## orthorhombic YNiGe2 (#63)
PBEsol results
cell volume (Z = 4): 276.0 Å³

## manganese aluminium boride MAB phase
MACE-MPA-0 (machine-learned potential) results
unit cell volume (Z = 2): 90.40 Å³

## orthorhombic Mo2S3Te (#31)
rev-vdW-DF2 results
cell volume: 239.1 Å³
number of formula units Z: 2
volume per atom: 19.92 Å³

## monoclinic Pt5Cu7 (#8)
CHGNet 0.3.0 (machine-learned potential) results
unit-cell volume (24 atoms): 326.9 Å³

## rhombohedral LiLaTe2 (#166)
r2SCAN results
unit cell volume (hexagonal axes, 12 atoms): 385.3 Å³

## tetragonal HfGeTe (#129)
vdW-DF-cx results
cell volume V (6 atoms): 125.3 Å³

## tetragonal CsMnSb (#129)
r2SCAN+rVV10 results
unit cell volume (6 atoms): 199.0 Å³
volume per atom: 33.16 Å³

## tetragonal MoPt2 (#139)
PBEsol results
cell volume: 91.32 Å³
number of atoms in the cell: 6

## monoclinic Ba2ICl3 (#8)
vdW-DF3-opt1 results
unit cell volume: 808.4 Å³
number of formula units Z: 4
volume per atom: 33.68 Å³

## tetragonal LaTi2Ir2 (#139)
PET-MAD-S 1.6 (machine-learned potential) results
cell volume V (Z = 2): 201.1 Å³

## tetragonal LiY2AuO2Te2 (#115)
LDA results
conventional cell volume (8 atoms): 149.2 Å³

## monoclinic tin(IV) oxide (SnO2) (#12)
r2SCAN results
cell volume (30 atoms): 375.3 Å³

## monoclinic ordered Cs0.5Rb0.5InBr2 (#5)
MACE-MPA-0 (machine-learned potential) results
remark: doubtful: it relaxed to a cell whose proportions differ from the given one's by over 8%
unit cell volume (16 atoms): 715.2 Å³
volume per atom: 44.70 Å³

## hexagonal Al2C (#194)
TM results
unit cell volume: 77.35 Å³
number of atoms in the cell: 6

## monoclinic Cd2Zr2P3Cl3 (#12)
PBE+D3(BJ) results
volume of the unit cell: 449.2 Å³
number of formula units Z: 2

## BaPuF6 (C2)
r2SCAN results
conventional cell volume: 701.3 Å³
number of atoms in the cell: 48

## Rb2CaCdBr6 (P21/c)
r2SCAN+rVV10 results
volume of the conventional unit cell (20 atoms): 656.8 Å³
volume per atom: 32.84 Å³

## Mn5S6 (P-31c)
PBEsol results
remark: not the ground state
unit cell volume (Z = 2): 296.8 Å³

## rhombohedral InGaN2 (#166)
PET-OMat-S (machine-learned potential) results
volume of the conventional unit cell (hexagonal axes): 274.1 Å³
number of formula units Z: 6

## BiI (Fm-3m)
PBE+D3(BJ) results
cell volume: 292.6 Å³
number of atoms in the cell: 8

## monoclinic Mo6Co5Si2 (#12)
PBEsol results
cell volume (26 atoms): 323.2 Å³

## triclinic H4AlInCl10 (#1)
rev-vdW-DF2 results
conventional cell volume: 371.6 Å³
number of formula units Z: 1

## LiCuS (Pnma)
PBEsol results
cell volume (12 atoms): 188.9 Å³
volume per atom: 15.74 Å³

## MgSnF6 (R-3)
r2SCAN-L results
cell volume (hexagonal axes, Z = 3): 312.9 Å³
volume per atom: 13.04 Å³